(210) AuTi$_3$N surface [Pm-3m, #221]; r2SCAN; WF: 3.6 eV